{"formula": "Ba3Te2Se", "sg": "P-3m1, no. 164", "case": "temp. 300 K", "xc": "r2SCAN+rVV10", "κL,a [W m⁻¹ K⁻¹]": 4.9, "phonon thermal conductivity along b [W m⁻¹ K⁻¹]": 4.9, "κph ∥ c [W m⁻¹ K⁻¹]": 5.6}
{"formula": "Ag2MgSnS4", "sg": "P-42m, no. 111", "case": "temp. 300 K", "xc": "DFT-r2SCAN", "phonon thermal conductivity [W m⁻¹ K⁻¹]": 1.1, "isotopically pure lattice thermal conductivity [W m⁻¹ K⁻¹]": 1.1, "lattice thermal conductivity at a grain size of 100 nm [W m⁻¹ K⁻¹]": 0.90, "lattice thermal diffusivity αL [mm²/s]": 0.70, "isochoric volumetric heat capacity [MJ/(m³ K)]": 1.59, "anharmonic phonon line width in % of frequency (heat-capacity-weighted average)": 5.7}
{"formula": "LuBiO4", "sg": "C2/c, no. 15", "case": "temp. 300 K", "xc": "DFT-r2SCAN", "κL,a [W m⁻¹ K⁻¹]": 4.7, "phonon thermal conductivity along b [W m⁻¹ K⁻¹]": 2.9, "κph ∥ c [W m⁻¹ K⁻¹]": 4.2}
{"formula": "palladium(II) metaarsenate (PdAs2O6)", "sg": "P-31m, no. 162", "case": "temp. 600 K", "xc": "DFT-r2SCAN", "κL,a [W m⁻¹ K⁻¹]": 11, "phonon thermal conductivity along b [W m⁻¹ K⁻¹]": 11, "κph ∥ c [W m⁻¹ K⁻¹]": 6.1}
{"formula": "Na3Li3Sc2F12", "sg": "Ia-3d", "case": "at 300 K", "xc": "DFT-r2SCAN", "phonon thermal conductivity [W m⁻¹ K⁻¹]": 1.5, "isotopically pure lattice thermal conductivity [W m⁻¹ K⁻¹]": 1.5, "lattice thermal conductivity at a grain size of 100 nm [W m⁻¹ K⁻¹]": 1.4, "lattice thermal diffusivity αL [mm²/s]": 0.51, "isochoric volumetric heat capacity [MJ/(m³ K)]": 2.84, "anharmonic phonon line width in % of frequency (heat-capacity-weighted average)": 7.6}
{"formula": "YWN3", "sg": "C2/c, no. 15", "case": "temp. 300 K", "xc": "DFT-r2SCAN", "phonon thermal conductivity [W m⁻¹ K⁻¹]": 7.1, "isotopically pure lattice thermal conductivity [W m⁻¹ K⁻¹]": 7.1, "lattice thermal conductivity at a grain size of 100 nm [W m⁻¹ K⁻¹]": 4.5, "lattice thermal diffusivity αL [mm²/s]": 3.5, "isochoric volumetric heat capacity [MJ/(m³ K)]": 2.01, "anharmonic phonon line width in % of frequency (heat-capacity-weighted average)": 1.7}
{"formula": "Cu2NiSnO4", "sg": "P2/m", "case": "at 600 K", "xc": "r2SCAN+U", "κL,a [W m⁻¹ K⁻¹]": 6.2, "phonon thermal conductivity along b [W m⁻¹ K⁻¹]": 7.3, "κph ∥ c [W m⁻¹ K⁻¹]": 13}
{"formula": "barium hydride iodide (BaHI)", "sg": "P4/nmm, no. 129", "case": "temp. 300 K", "xc": "r2SCAN+rVV10", "κL,a [W m⁻¹ K⁻¹]": 2.5, "phonon thermal conductivity along b [W m⁻¹ K⁻¹]": 2.5, "κph ∥ c [W m⁻¹ K⁻¹]": 1.5}
{"formula": "MgTiIrGa", "sg": "F-43m, no. 216", "case": "temp. 600 K", "xc": "DFT-r2SCAN", "phonon thermal conductivity [W m⁻¹ K⁻¹]": 4.1, "isotopically pure lattice thermal conductivity [W m⁻¹ K⁻¹]": 4.1, "lattice thermal conductivity at a grain size of 100 nm [W m⁻¹ K⁻¹]": 3.4, "lattice thermal diffusivity αL [mm²/s]": 1.5, "isochoric volumetric heat capacity [MJ/(m³ K)]": 2.71, "anharmonic phonon line width in % of frequency (heat-capacity-weighted average)": 2.3}
{"formula": "GaRuSbO6", "sg": "P42nm", "case": "at 300 K", "xc": "DFT-r2SCAN", "κL,a [W m⁻¹ K⁻¹]": 26, "phonon thermal conductivity along b [W m⁻¹ K⁻¹]": 26, "κph ∥ c [W m⁻¹ K⁻¹]": 35}
{"formula": "Ba2GaAsO", "sg": "P21/m", "case": "at 300 K", "xc": "r2SCAN+rVV10", "κL,a [W m⁻¹ K⁻¹]": 1.4, "phonon thermal conductivity along b [W m⁻¹ K⁻¹]": 2.0, "κph ∥ c [W m⁻¹ K⁻¹]": 1.3}
{"formula": "wolframite indium orthoniobate", "case": "temp. 600 K", "xc": "DFT-r2SCAN", "κL,a [W m⁻¹ K⁻¹]": 5.1, "phonon thermal conductivity along b [W m⁻¹ K⁻¹]": 3.5, "κph ∥ c [W m⁻¹ K⁻¹]": 6.0}
{"formula": "ZnTiN2", "sg": "I-42d", "case": "at 300 K", "xc": "DFT-r2SCAN", "κL,a [W m⁻¹ K⁻¹]": 27, "phonon thermal conductivity along b [W m⁻¹ K⁻¹]": 27, "κph ∥ c [W m⁻¹ K⁻¹]": 30}
{"formula": "PrSF", "sg": "P4/nmm, no. 129", "case": "temp. 600 K", "xc": "DFT-r2SCAN", "κL,a [W m⁻¹ K⁻¹]": 2.8, "phonon thermal conductivity along b [W m⁻¹ K⁻¹]": 2.8, "κph ∥ c [W m⁻¹ K⁻¹]": 2.5}
{"formula": "CsSmZnTe3", "sg": "Cmcm", "case": "at 300 K", "xc": "r2SCAN+rVV10", "phonon thermal conductivity [W m⁻¹ K⁻¹]": 1.0, "isotopically pure lattice thermal conductivity [W m⁻¹ K⁻¹]": 1.0, "lattice thermal conductivity at a grain size of 100 nm [W m⁻¹ K⁻¹]": 0.83, "lattice thermal diffusivity αL [mm²/s]": 0.91, "isochoric volumetric heat capacity [MJ/(m³ K)]": 1.11, "anharmonic phonon line width in % of frequency (heat-capacity-weighted average)": 2.6}
{"formula": "kyanite-type Al2GeO5", "sg": "P-1, no. 2", "case": "temp. 600 K", "xc": "DFT-r2SCAN", "κL,a [W m⁻¹ K⁻¹]": 10, "phonon thermal conductivity along b [W m⁻¹ K⁻¹]": 8.6, "κph ∥ c [W m⁻¹ K⁻¹]": 10}